Computed values

Q: What does r2SCAN+U give for LiTl₂UCl₆ (P2₁/c, monoclinic)?
A: The formation energy is -1.79 eV/atom.

Q: What does r2SCAN meta-GGA give for Ni₂Pt₂Cu₃ (C2/m, monoclinic)?
A: The formation energy is -0.09 eV/atom.

Experiment gives BiCl3 (phase not stated) a formation enthalpy of -379 kJ/mol (298 K).
Q: What does r2SCAN+rVV10 give for bismuth trichloride (BiCl₃) (Pnma, orthorhombic)?
A: The formation energy is -1.22 eV/atom.

Task: estimate the r2SCAN meta-GGA result for ScMgB4 (P6/mmm).
Answer: formation energy -0.54 eV/atom

Q: What does r2SCAN meta-GGA give for Ba₃YbTa₂O₉ (P3̄m1, trigonal)?
A: The formation energy is -3.34 eV/atom.

Task: estimate the DFT-LDA result for Sc₂Ga₃AlN₆ (Cmmm, orthorhombic) (remark: doubtful: it includes the strain energy of another functional's geometry).
Answer: formation energy -1.12 eV/atom

Task: estimate the LAK result for Ba₂In₂Se₅ (Pbca, orthorhombic).
Answer: formation energy -1.51 eV/atom

Task: estimate the r2SCAN meta-GGA result for ZrV5Mo6 (Immm).
Answer: formation energy -0.04 eV/atom